Computed values

At the HSE06 + SOC level, electrons in the conduction band of NH4BePO4 (#33) shows a largest ratio of power factor to scattering time at 600 K of 8.4 ×10¹⁰ W/(m K² s) and a largest ratio of power factor to scattering time at 900 K of 16 ×10¹⁰ W/(m K² s).

According to r2SCAN + SOC, electrons in the conduction band of wolframite-type MgMoO4 (#13) has a largest ratio of power factor to scattering time at 300 K of 6.4 ×10¹⁰ W/(m K² s), a largest ratio of power factor to scattering time at 600 K of 17 ×10¹⁰ W/(m K² s) and a largest ratio of power factor to scattering time at 900 K of 25 ×10¹⁰ W/(m K² s).

At the HSE06 + SOC level, holes in Mg3CrN4 (Pmn21) shows a largest ratio of power factor to scattering time at 300 K of 17 ×10¹⁰ W/(m K² s), a largest ratio of power factor to scattering time at 600 K of 32 ×10¹⁰ W/(m K² s) and a largest ratio of power factor to scattering time at 900 K of 39 ×10¹⁰ W/(m K² s).

At the r2SCAN + SOC level, hole transport in ordered Mg0.5Cd0.5O (#8) shows a largest ratio of power factor to scattering time at 300 K of 16 ×10¹⁰ W/(m K² s), a largest ratio of power factor to scattering time at 600 K of 22 ×10¹⁰ W/(m K² s) and a largest ratio of power factor to scattering time at 900 K of 30 ×10¹⁰ W/(m K² s).

According to r2SCAN + SOC, hole transport in ordered CuAlSe1.5S0.5 (#5) has a peak thermoelectric power factor per relaxation time at 300 K for a thermopower magnitude of 100 μV/K or more of 8.1 ×10¹⁰ W/(m K² s).

At the r2SCAN + SOC level, hole transport in magnesium cadmium sulfide Mg5CdS6 (#12) shows a peak thermoelectric power factor per relaxation time at 300 K for a thermopower magnitude of 100 μV/K or more of 24 ×10¹⁰ W/(m K² s).

According to hybrid DFT (HSE06), electrons in DyRh3C (Pm-3m) has a largest ratio of power factor to scattering time at 300 K of 0.76 ×10¹⁰ W/(m K² s), a largest ratio of power factor to scattering time at 600 K of 2.9 ×10¹⁰ W/(m K² s) and a largest ratio of power factor to scattering time at 900 K of 5.5 ×10¹⁰ W/(m K² s).

At the r2SCAN + SOC level, hole transport in Cu2ZnSnSe3S (#8) (remark: The undoped crystal's own electrons and holes change the coefficient by 10 μV/K or more up to 10¹⁹ per cm³ at 300 K, up to 10²⁰ at 600 K and up to 10²⁰ at 900 K, and the second set's often at heavier doping and lower temperature too. Those values, of which some even have their sign reversed, hang on the gap, and on giving electrons and holes the same relaxation time. r2SCAN usually makes a gap too narrow. HSE06 gives these bands a gap of 0.68 eV) shows a largest ratio of power factor to scattering time at 300 K of 14 ×10¹⁰ W/(m K² s), a largest ratio of power factor to scattering time at 600 K of 43 ×10¹⁰ W/(m K² s) and a largest ratio of power factor to scattering time at 900 K of 70 ×10¹⁰ W/(m K² s).

At the r2SCAN + SOC level, electrons in the conduction band of calcium titanium tungsten oxide CaTiWO6 (#163) (remark: The electrons are so heavy that they may hop rather than move in bands, which the calculation assumes) shows a largest ratio of power factor to scattering time at 300 K of 5.8 ×10¹⁰ W/(m K² s), a largest ratio of power factor to scattering time at 600 K of 9.0 ×10¹⁰ W/(m K² s) and a largest ratio of power factor to scattering time at 900 K of 10 ×10¹⁰ W/(m K² s).

According to r2SCAN + SOC, hole transport in ordered CdTe0.5S0.5 (#122) has a peak thermoelectric power factor per relaxation time at 300 K for a thermopower magnitude of 100 μV/K or more of 6.2 ×10¹⁰ W/(m K² s).

At the r2SCAN + SOC level, electrons in the conduction band of vacancy-ordered double perovskite Cs2TeCl6 shows a largest ratio of power factor to scattering time at 300 K of 14 ×10¹⁰ W/(m K² s), a largest ratio of power factor to scattering time at 600 K of 24 ×10¹⁰ W/(m K² s) and a largest ratio of power factor to scattering time at 900 K of 24 ×10¹⁰ W/(m K² s).

At the HSE06 + SOC level, electrons in the conduction band of ordered Mg0.75Hg0.25Se (#215) shows a peak thermoelectric power factor per relaxation time at 900 K for a thermopower magnitude of 100 μV/K or more of 8.6 ×10¹⁰ W/(m K² s).

At the HSE06 + SOC level, electrons in the conduction band of BaTaSbO6 (#163) shows a largest ratio of power factor to scattering time at 300 K of 9.8 ×10¹⁰ W/(m K² s), a largest ratio of power factor to scattering time at 600 K of 19 ×10¹⁰ W/(m K² s) and a largest ratio of power factor to scattering time at 900 K of 27 ×10¹⁰ W/(m K² s).

At the r2SCAN + SOC level, electrons in Ba4Bi2O (I4mm) (remark: The undoped crystal's own electrons and holes change the coefficient by 10 μV/K or more up to 10¹⁸ per cm³ at 600 K and up to 10¹⁹ at 900 K, and the second set's often at heavier doping and lower temperature too. Those values hang on the gap, and on giving electrons and holes the same relaxation time. r2SCAN usually makes a gap too narrow. HSE06 gives these bands a gap of 0.49 eV) shows a peak thermoelectric power factor per relaxation time at 300 K for a thermopower magnitude of 100 μV/K or more of 2.2 ×10¹⁰ W/(m K² s) and a peak thermoelectric power factor per relaxation time at 600 K for a thermopower magnitude of 100 μV/K or more of 6.9 ×10¹⁰ W/(m K² s).

According to r2SCAN + SOC, electrons in the conduction band of sylvanite AgAuTe4 (remark: The undoped crystal's own electrons and holes change the coefficient by 10 μV/K or more up to 10¹⁹ per cm³ at 300 K, up to 10²⁰ at 600 K and up to 10²⁰ at 900 K, and the second set's often at heavier doping and lower temperature too. Those values, of which some even have their sign reversed, hang on the overlap, and on giving electrons and holes the same relaxation time. r2SCAN can close a real gap. HSE06 gives these bands a gap of 0.05 eV) has a peak thermoelectric power factor per relaxation time at 600 K for a thermopower magnitude of 100 μV/K or more of 32 ×10¹⁰ W/(m K² s).

At the HSE06 + SOC level, electrons in the conduction band of indium aluminum tin fluoride InAlSnF6 (#8) shows a largest ratio of power factor to scattering time at 300 K of 9.7 ×10¹⁰ W/(m K² s), a largest ratio of power factor to scattering time at 600 K of 29 ×10¹⁰ W/(m K² s) and a largest ratio of power factor to scattering time at 900 K of 47 ×10¹⁰ W/(m K² s).

According to HSE06 + SOC, hole transport in AgAlGeO4 (#82) has a largest ratio of power factor to scattering time at 300 K of 23 ×10¹⁰ W/(m K² s), a largest ratio of power factor to scattering time at 600 K of 29 ×10¹⁰ W/(m K² s) and a largest ratio of power factor to scattering time at 900 K of 26 ×10¹⁰ W/(m K² s).

According to HSE06 + SOC, electrons in hexagonal GeSb2Te4 (R-3m) has a largest ratio of power factor to scattering time at 300 K of 32 ×10¹⁰ W/(m K² s).

According to r2SCAN + SOC, electrons in the conduction band of zinc beryllium selenide ZnBeSe2 (#31) has a largest ratio of power factor to scattering time at 300 K of 24 ×10¹⁰ W/(m K² s), a largest ratio of power factor to scattering time at 600 K of 65 ×10¹⁰ W/(m K² s) and a largest ratio of power factor to scattering time at 900 K of 110 ×10¹⁰ W/(m K² s).

At the HSE06 + SOC level, hole transport in ordered Ba0.5Sr0.5CO3 (#15) shows a largest ratio of power factor to scattering time at 300 K of 11 ×10¹⁰ W/(m K² s), a largest ratio of power factor to scattering time at 600 K of 17 ×10¹⁰ W/(m K² s) and a largest ratio of power factor to scattering time at 900 K of 18 ×10¹⁰ W/(m K² s).

At the HSE06 + SOC level, hole transport in Cs2PoBr6 (#225) shows a largest ratio of power factor to scattering time at 300 K of 18 ×10¹⁰ W/(m K² s), a largest ratio of power factor to scattering time at 600 K of 25 ×10¹⁰ W/(m K² s) and a largest ratio of power factor to scattering time at 900 K of 26 ×10¹⁰ W/(m K² s).

At the HSE06 + SOC level, hole transport in cesium gold sulfide CsAu3S2 (#164) shows a largest ratio of power factor to scattering time at 300 K of 7.4 ×10¹⁰ W/(m K² s), a largest ratio of power factor to scattering time at 600 K of 19 ×10¹⁰ W/(m K² s) and a largest ratio of power factor to scattering time at 900 K of 34 ×10¹⁰ W/(m K² s).

At the HSE06 + SOC level, hole transport in lithium strontium aluminum fluoride LiSrAlF6 (#163) (remark: The holes are so heavy that they may hop rather than move in bands, which the calculation assumes) shows a largest ratio of power factor to scattering time at 300 K of 6.5 ×10¹⁰ W/(m K² s), a largest ratio of power factor to scattering time at 600 K of 6.9 ×10¹⁰ W/(m K² s) and a largest ratio of power factor to scattering time at 900 K of 6.9 ×10¹⁰ W/(m K² s).

At the HSE06 + SOC level, electrons in the conduction band of half-Heusler NbFeSb shows a largest ratio of power factor to scattering time at 300 K of 7.7 ×10¹⁰ W/(m K² s), a largest ratio of power factor to scattering time at 600 K of 21 ×10¹⁰ W/(m K² s) and a largest ratio of power factor to scattering time at 900 K of 42 ×10¹⁰ W/(m K² s).